Calculated properties

DFT-LDA run on CS4Se3Y8 in R-3m, No. 166, neutral native Y interstitial (Y_i), 32 atoms per supercell, pure elements as reference (remark: doubtful: it includes the strain energy of another functional's geometry) finished: E_form = 3.42 eV
hybrid DFT (HSE06) run on Pt2Se8SnTi in C2/m, No. 12, neutral Se-site vacancy (VSe) (site 4 of 4), 24 atoms per supercell, pure elements as reference (remark: doubtful: it includes the strain energy of another functional's geometry) finished: E_form = 1.17 eV
AM05 run on GaMg14Nb in P-6m2, No. 187, neutral interstitial O atom (O_i), 32 atoms per supercell, pure elements as reference (remark: doubtful: it includes the strain energy of another functional's geometry) finished: E_form = -4.23 eV
DFT (PBEsol) run on MgLaPt in P31m, neutral Mg vacancy, 27-atom cell, from the pure elements finished: E_form = 1.43 eV
DFT (r2SCAN) run on F6Na2Zr in P-31m, No. 162, neutral Na-site vacancy (VNa), 27 atoms per supercell, pure elements as reference finished: E_form = 7.52 eV
DFT (r2SCAN) run on AlGaIn4N6 in R3, No. 146, neutral In-site vacancy (VIn) (site 2 of 2), 24 atoms per supercell, pure elements as reference finished: E_form = 5.90 eV
hybrid DFT (HSE06) run on In5LaRu in P4/mmm, No. 123, neutral native Ru interstitial (Ru_i), 28 atoms per supercell, pure elements as reference (remark: doubtful: it includes the strain energy of another functional's geometry) finished: E_form = 0.89 eV
r2SCAN+rVV10 run on Mg3ZnSe4 in P-43m, neutral Mg vacancy, Mg-rich finished: E_form = 5.48 eV
SevenNet-l3i5 (machine-learned potential) run on Fe2Ga9La in P6/mmm, No. 191, neutral Fe-site vacancy (VFe), 24 atoms per supercell, pure elements as reference finished: E_form = 0.96 eV
DFT-LDA run on Co2NiTe4 in I41/amd, No. 141, neutral Co-site vacancy (VCo), 28 atoms per supercell, pure elements as reference (remark: doubtful: it includes the strain energy of another functional's geometry) finished: E_form = 1.53 eV
hybrid DFT (HSE06) run on MgPd2As in Pnma, neutral Mg-on-As antisite, 32-atom cell, from the pure elements (remark: doubtful: it includes the strain energy of another functional's geometry) finished: E_form = 0.49 eV
DFT (r2SCAN) run on Al3GaIn2Sb6 in P-4m2, No. 115, neutral Sb-site vacancy (VSb) (site 1 of 3), 24 atoms per supercell, pure elements as reference finished: E_form = 2.96 eV
DFT (r2SCAN) run on Dy3Se4 in I-43d, No. 220, neutral Se-site vacancy (VSe), Se-rich conditions finished: E_form = 3.43 eV
SevenNet-l3i5 (machine-learned potential) run on Cd4SSe4Zn in R3m, No. 160, neutral native S interstitial (S_i), 30 atoms per supercell, pure elements as reference finished: E_form = 1.20 eV
PET-OMAD-S (machine-learned potential) run on RuCu3Al6 in P3m1, neutral Cu vacancy (site 3 of 3), 40-atom cell, from the pure elements finished: E_form = 1.36 eV
DFT (r2SCAN) run on Ca4CuIr in C2/c, No. 15, neutral Cu-site vacancy (VCu), 24 atoms per supercell, pure elements as reference finished: E_form = 0.14 eV